Calculated properties

## VMo₂S₄ in C2/m
DFT-r2SCAN results
ΔE_hull: 21 meV per atom
E_coh: 4.95 eV per atom
density ρ: 5.32 g/cm3

## Ag₂HgSiSe₃Te in Cm
PET-OMat-S (machine-learned potential) results
atomic volume: 28.1 Å^3/atom

## LaMnSbO₆ in P312
r2SCAN+U results
electron DOS effective mass: 8.9 m_e
effective density of states for electrons at room temperature: 6.6e+20 per cm³
energy of the next same-spin conduction band above the lowest conduction band: 0.07 eV
effective mass of holes: 6.6 m_e
effective hole mass for density of states calculations: 6.3 m_e
valence-band effective DOS at room temperature: 4e+20 per cm³

## Cs₂K₂OCl₂ in I4/mmm
r2SCAN+rVV10 results
average QTAIM atomic volume of Cs: 40.5 Å³
average QTAIM atomic volume of K: 20.2 Å³
average QTAIM atomic volume of O: 18.4 Å³
average QTAIM atomic volume of Cl: 38.9 Å³

## Ti2AlC MAX phase in P63/mmc
PBEsol+DMFT at 600 K with a fixed double counting results
spectral weight on magnetic ions normalised to the total at the poorer edge of the DMFT energy gap, assigned 0 if there is no gap or a broad band sets it: 0.00 %

## NbB2 on InAs(001)
DFT-r2SCAN results
interfacial energy σ: 1.51 J/m2

## CaCuBi in P6₃/mmc
r2SCAN+rVV10 results
net magnetic moment μ: 0.00 μB/atom

## In₂IrO₆ in Pnnm, absolute temperature 600 K
DFT-r2SCAN results
κ_L: 2.9 W m-1 K-1
isotopically pure lattice thermal conductivity: 2.9 W m-1 K-1
lattice thermal conductivity including grain-boundary scattering (100 nm grains): 2.2 W m-1 K-1
phonon thermal diffusivity: 1.0 mm²/s
heat capacity at constant volume (C_v): 2.90 MJ/(m³ K)
anharmonic phonon line width in % of frequency (heat-capacity-weighted average): 5.0

## double perovskite Sr₂ZnOsO₆
DFT-HSE06 results
calculated electronic band gap: 0.48 eV

## Pmc2₁ ScAlN₂ (100) [wurtzite (11-20)]/R-3c CaCO₃ (10-11) stack
r2SCAN+rVV10 results
work of interfacial separation: 1.28 J/m2
shortest interfacial contact distance: 1.89 Å
interface dipole: 1.56 eV

## AuCu5Sn2 in I4/mmm
DFT-PBEsol results
minimum optical phonon frequency ω_min at the Γ point (imaginary modes negative): 26.79 cm^-1
300 K lattice-scattering resistivity in the basal plane: 8.910 micro-ohm cm
phonon contribution to the c-axis resistivity at room temperature: 9.660 micro-ohm cm
λ: 0.419
average distance an electron travels between collisions at room temperature: 9.983 nm

## BiSiTe₃ in R-3
r2SCAN+rVV10 results
rms thermal displacement of Bi atoms parallel to c at 298 K: 0.173 Å
square root of the mean-square displacement (MSD) of Bi along an axis normal to c at 298 K: 0.120 Å
rms thermal displacement of Si atoms parallel to c at 298 K: 0.143 Å
square root of the mean-square displacement (MSD) of Si along an axis normal to c at 298 K: 0.114 Å
rms thermal displacement of Te atoms parallel to c at 298 K: 0.149 Å
square root of the mean-square displacement (MSD) of Te along an axis normal to c at 298 K: 0.124 Å

## Zn₂MoO₄(SeO₃) in P2₁, (101) facet, top layer O, then O, Se (out of MoOSe), MoO (out of MoOSe), 2 O, ZnO₂ and Zn
DFT-r2SCAN results
γ_surf: 0.50 J/m2

## Au₅In₃ in Cmcm
DFT-r2SCAN results
closest Au–In contact distance: 2.79 Å

## Ca₅Si₂N₆ in C2/m
DFT-r2SCAN results
closest Si–N contact distance: 1.73 Å
closest Ca–N contact distance: 2.32 Å

## VRuP in P-62m
DFT-r2SCAN results
largest on-site spin moment (sphere-integrated): 1.67 μB